Calculations on orthorhombic NiIrB in Fdd2 with r2SCAN yield a volume of the unit cell of 534.2 Å³ and a number of formula units Z of 16.
With PET-OMat-S (machine-learned potential), we obtain for hexagonal GdZnSi in P6̄m2 a volume of the unit cell (3 atoms) of 60.82 Å³ and a volume per atom of 20.27 Å³.
With PBE, we obtain for ε-Ni₃N a volume of the unit cell of 79.33 Å³ and a number of formula units Z of 2.
With PBEsol, we obtain for AgLi2AsTe4 in I-42m a volume of the unit cell of 467.5 Å³, a number of atoms in the cell of 16 and a volume per atom of 29.22 Å³.
Calculations on ZrCoAs in Pnma with r2SCAN yield a volume of the unit cell (12 atoms) of 180.8 Å³ and a volume per atom of 15.07 Å³.
With r2SCAN, we obtain for Y2IrPtGa4 in Amm2 a volume of the unit cell (16 atoms) of 293.0 Å³.
With PBE+D3(BJ), we obtain for TiReS2Te2 in P-6m2 a volume of the unit cell of 120.2 Å³ and a number of formula units Z of 1.
Calculations on HfTi3Cu2 in P4mm with MACE-MPA-0 (machine-learned potential) yield a volume of the unit cell of 97.11 Å³ and a number of atoms in the cell of 6.
With r²SCAN+rVV10, we obtain for cubic PtInSn in F4̄3m a volume of the unit cell of 262.2 Å³, a number of formula units Z of 4 and a volume per atom of 21.85 Å³.
Calculations on orthorhombic W₂Ru₅Al in Amm2 with PBEsol yield a volume of the unit cell of 223.4 Å³, a number of atoms in the cell of 16 and a volume per atom of 13.96 Å³.
With r²SCAN+U, we obtain for Sr3VO5 in Imma a volume of the unit cell of 609.1 Å³ and a number of formula units Z of 4.
With r2SCAN, we obtain for rhombohedral KSbO₃ in R3̄ a volume of the unit cell (hexagonal axes) of 461.8 Å³, a number of atoms in the cell of 30 and a volume per atom of 15.39 Å³.
With PBEsol, we obtain for monoclinic InBN₂ in Cm a volume of the unit cell of 180.4 Å³, a number of atoms in the cell of 16 and a volume per atom of 11.28 Å³.
Calculations on orthorhombic RbTb₂Ag₃Te₅ in Cmcm with r²SCAN+rVV10 yield a volume of the unit cell (44 atoms) of 1327 Å³ and a volume per atom of 30.16 Å³.
Calculations on hexagonal Ni₄SiP in P6̄ with r2SCAN yield a volume of the unit cell of 196.0 Å³, a number of atoms in the cell of 18 and a volume per atom of 10.89 Å³.
Calculations on tetragonal WCo₈ in I4/mmm with r2SCAN yield a volume of the unit cell of 203.2 Å³ and a number of formula units Z of 2.
With r2SCAN, we obtain for La2SeS2 in Pnma a volume of the unit cell of 524.2 Å³ and a number of atoms in the cell of 20.
With PET-OMAD-S (machine-learned potential), we obtain for tetragonal CsPbClBr₂ in P4/mmm a volume of the unit cell of 193.8 Å³ and a number of atoms in the cell of 5.
Calculations on trigonal RuNb₃C₂N₂ in P3m1 with BEEF-vdW yield a volume of the unit cell (Z = 1) of 88.63 Å³.
With r2SCAN, we obtain for trigonal NbMoCN in P3m1 a volume of the unit cell (Z = 1) of 42.60 Å³ and a volume per atom of 10.65 Å³.
Calculations on orthorhombic AgScInAl in Pmmm with PBEsol yield a volume of the unit cell of 75.35 Å³ and a number of atoms in the cell of 4.
With PBEsol, we obtain for rhombohedral LiGeSi in R3m a volume of the unit cell (hexagonal axes) of 167.2 Å³ and a number of atoms in the cell of 9.
With PBEsol, we obtain for tetragonal Ba₂Ca₂SbBiSe in I4mm a volume of the unit cell of 509.8 Å³ and a number of atoms in the cell of 14.
With PBEsol, we obtain for rock salt ScAs a volume of the unit cell (Z = 4) of 158.4 Å³.
Calculations on orthorhombic Ra₂CdO₃ in Pnma with r²SCAN+rVV10 yield a volume of the unit cell (24 atoms) of 467.5 Å³.
Calculations on Ti2N2O in I4/mmm with PBEsol yield a volume of the unit cell of 139.5 Å³ and a number of atoms in the cell of 10.
Calculations on orthorhombic C₆H₂Cl₂INO₂ in Pnma with r²SCAN+rVV10 yield a volume of the unit cell of 845.6 Å³ and a number of formula units Z of 4.
With r2SCAN, we obtain for rhombohedral Au₂SnSb in R3̄m a volume of the unit cell (hexagonal axes) of 276.9 Å³, a number of formula units Z of 3 and a volume per atom of 23.08 Å³.
With PET-OMat-S (machine-learned potential), we obtain for AuZn3 in Pm-3m a volume of the unit cell (Z = 1) of 62.12 Å³ and a volume per atom of 15.53 Å³.
With r2SCAN, we obtain for orthorhombic Pt₆HgIn₅ in Imm2 a volume of the unit cell (Z = 2) of 493.4 Å³.
With r2SCAN, we obtain for tetragonal Na₄MnN₂S in P4/mmm a volume of the unit cell of 120.6 Å³ and a number of atoms in the cell of 8.
With EAM (force field), we obtain for CoNi3 in I4/mmm a volume of the unit cell (Z = 2) of 87.69 Å³.